Calculated properties

compound	symmetry	system	theory	remark	result	measured
Ag3As2O8Sc	C2/m, No. 12	-	r2SCAN + SOC	The undoped crystal's own electrons and holes change the coefficient by 10 μV/K or more up to 10¹⁸ per cm³ at 900 K, and the second set's often at heavier doping and lower temperature too. Those values hang on the gap, and on giving electrons and holes the same relaxation time. r2SCAN usually makes a gap too narrow. HSE06 gives these bands a gap of 2.61 eV; The holes are so heavy that they may hop rather than move in bands, which the calculation assumes	intrinsic electrical conductivity in the most conductive direction divided by the relaxation time at 900 K 0.0031 ×10¹⁸ per Ω m s; σ/τ (no doping, second principal direction, T = 900 K) 0.0028 ×10¹⁸ per Ω m s; undoped electrical conductivity over relaxation time along the third principal axis at 900 K 0.0022 ×10¹⁸ per Ω m s	-
Ni4Sb2Sr	R-3m, No. 166	-	DFT-r2SCAN	-	intraband plasma frequency 3.60 eV; rms band velocity at the Fermi level 4.19 ×10⁵ m/s; ρλ 16.8 ×10⁻¹⁶ Ω m²; min. plasma freq. 1.26 eV; maximum plasma energy ħω_p 4.32 eV; figure of merit ρλ along the optimal transport axis 11.7 ×10⁻¹⁶ Ω m²	-
CaNiAl4	Cmcm	-	DFT-r2SCAN	-	volume-normalized absorption cross section of a small nanosphere in water (400–700 nm) 14 μm²/μm³; volume-normalized absorption cross section of a small nanosphere in water (700–1350 nm) 4.6 μm²/μm³	-
Fe3MnNi2O24P6	R3, No. 146	-	r2SCAN+U	-	shear modulus of elasticity 56.9 GPa; Young modulus 150 GPa; Poisson's ratio 0.31; ρ 3.57 g/cm^3; bulk modulus B 133 GPa; universal anisotropy index A^U 0.16	-
AsLa2Si	Cmcm, No. 63	-	r2SCAN+rVV10	-	5d-projected local density of states at the Fermi level per eV per lanthanum atom 0.68; 4f-projected local density of states at the Fermi level per eV per lanthanum atom 0.051; 3p-projected local density of states at the Fermi level per eV per silicon atom 0.18; 4s-projected local density of states at the Fermi level per eV per arsenic atom 0.002; 4p-projected local density of states at the Fermi level per eV per arsenic atom 0.052	-
Fr2GdI6Na	Fm-3m, No. 225	-	r2SCAN+rVV10	-	density-of-states mass of conduction electrons 25 m₀; conduction-band effective DOS at 300 K 3.2e+21 cm^-3; gap to the next-higher conduction band in the same spin channel 0.04 eV; energy distance to the bottom of the conduction band of opposite spin 0.72 eV; hole effective mass mp* 1.3 m₀; valence band DOS mass 5.1 m₀	-
tantalum germanium oxide glass (Ge/(Ta+Ge) = 0.48)	-	-	r2SCAN+rVV10	a learned potential made the glass	harmonic vibrational heat capacity per unit mass at 100 K 0.155 J/g·K; harmonic vibrational heat capacity per unit mass at 150 K 0.225 J/g·K; harmonic vibrational heat capacity per unit mass at 200 K 0.280 J/g·K; harmonic vibrational heat capacity per unit mass at 250 K 0.322 J/g·K; harmonic vibrational heat capacity per unit mass at 300 K 0.355 J/g·K; harmonic vibrational heat capacity per unit mass at 400 K 0.400 J/g·K	-
Cs2PbS4Zn2	C2/m, No. 12	-	DFT-r2SCAN	-	ε(0) 17.1	-
Nb(110)/polar orthorhombic hafnia-type ZrO2(110)	-	-	r2SCAN+rVV10	this method failed a lab check: a work of adhesion's change between two substrates	interfacial work of separation 2.13 J/m²; adhesion energy Wad (capped at twice the metal's surface energy) 2.13 J/m²; contact angle θ 98.2 deg	-
Au6InSr2	P-3m1, No. 164	-	DFT-r2SCAN	-	ΔHf -0.60 eV atom⁻¹	-
AlIn3Sc2	Cmmm, No. 65	-	DFT-r2SCAN	-	intraband plasma frequency 4.26 eV; rms band velocity at the Fermi level 5.57 ×10⁵ m/s; ρλ 16.6 ×10⁻¹⁶ Ω m²; min. plasma freq. 3.70 eV; maximum plasma energy ħω_p 4.96 eV; figure of merit ρλ along the optimal transport axis 12.8 ×10⁻¹⁶ Ω m²	-
Ba13Bi11O36	P-1, No. 2	(010) face, terminated by 4 O, with 2 O beneath	DFT-r2SCAN	-	γ_surf 0.64 J/m²	-
Cl4CrV	C2/c, No. 15	-	DFT-HSE06	-	calculated bandgap energy 3.17 eV	-
Cs2ZnTeS	P21/m	-	r2SCAN+rVV10 shifted to the HSE06 gap	-	index of refraction at 589 nm for light polarized 5° from the c-axis 1.98; refractive index at 589 nm for light polarized almost perpendicular to the bc plane 2.19; index of refraction along b at a wavelength of 589 nm 2.41	-
YScO2H2	P-4m2	-	RPA@r2SCAN	-	ΔHf -2.42 eV atom⁻¹	-
Ta5Mn4Ni	P4/mmm	-	DFT-r2SCAN	-	logarithmic derivative of the magnetic moment with respect to volume 2.33; bulk modulus B 245 GPa	-
Bi2HfMgO6	P21/c, No. 14	-	DFT-r2SCAN	-	volume per atom 12.9 Å3/atom	-
CuPrSn2	Cmcm, No. 63	(131) face, Cu-terminated, with Sn beneath	DFT-r2SCAN	-	workfunction 3.98 eV	-
Al10O16Zn	R3m, No. 160	V(O), Wyckoff site 9b, x = 0.19, y = 0.81, z = 0.02, growth conditions minimizing the defect formation energy	r2SCAN with HSE06 band edges	further charges may be stable	E_form at the VBM (q = +2) -4.07 eV; E_form at the VBM (q = +1) -1.03 eV; E_form at the VBM (q = 0) 2.38 eV	-
TaW2Ru2	I4/mmm	-	DFT-PBEsol	without LO-TO splitting	maximum zone-center phonon frequency (no LO-TO splitting) 209 cm⁻¹	-
α-stannous selenide	-	+1.2% shear, axes [100] and [010]	r2SCAN+rVV10	-	strong-absorption onset (α = 10 μm⁻¹) 1.561 eV; reflectance at 589 nm 47.66 %; 589 nm refractive index 4.821; 589 nm extinction coefficient 1.721; 193 nm refractive index 0.975; 193 nm extinction coefficient 2.261	unstrained SnSe (Pnma): refractive index 3.8 (at 589 nm)
Cl4Cs2F2Nb	I4/mmm, No. 139	-	r2SCAN+rVV10	-	volume per atom 28.4 Å3/atom	-
orange mercury diiodide	P42/nmc, No. 137	-	AMSET (on r2SCAN's bands)	-	μe in the photodiode 42.8 cm²/Vs; photodiode hole mobility μh 5.1 cm²/Vs	-
AuCoP	P4/nmm, No. 129	-	DFT (LDA)	-	mean density of states in a window of roughly ±0.2 eV centred on EF 0.945 states/eV per atom	-
BaGaNdO4	P212121, No. 19	temperature: 300 K	DFT-r2SCAN	-	phononic part of the thermal conductivity 2.7 W/(m K); lattice thermal conductivity κ_pure of isotopically pure material 2.7 W/(m K); polycrystalline lattice thermal conductivity (100 nm grain size) 2.0 W/(m K); phonon thermal diffusivity 1.2 mm²/s; volumetric specific heat at constant volume 2.32 MJ/(m³ K); heat-capacity-weighted anharmonic linewidth-to-frequency ratio in percent 2.7	-
Ba8Au4AsP3	Pm-3m	(110) surface	r2SCAN+rVV10	-	γ_surf 0.70 J/m²	-
N2NaRe	P63/mmc, No. 194	-	DFT-r2SCAN	-	ρ 9.43 g/cm^3; energy above the lowest-energy combination of other phases 6 meV per atom; cohesive energy 5.00 eV atom⁻¹	-
Ac3Mg2O9V	P-3m1, No. 164	-	r2SCAN shifted to the HSE06 gap	-	long-wavelength refractive index 2.22; high-frequency dielectric constant ε∞ 4.95; 589 nm refractive index 2.34; birefringence in the long-wavelength limit 0.027; Δn at 589 nm 0.042; direct absorption edge (α = 1 μm⁻¹) 2.74 eV	-
NaPPtS4	I4/mcm, No. 140	-	DFT-r2SCAN	-	calculated bandgap energy 1.73 eV	-
Cr4F11O	P1, No. 1	-	r2SCAN+U	-	effective electron mass at 18° to the b* axis 20 m₀	-
Ga2O7SrY2	I4/mmm, No. 139	-	r2SCAN+rVV10	-	ΔHf -3.04 eV atom⁻¹	-
NiB(010) [Cmcm]/Ba5Nb4O15(0001) [P-3m1] stack	-	-	r2SCAN+rVV10	this method failed a lab check: work of separation	interfacial work of separation 0.490 J/m²	-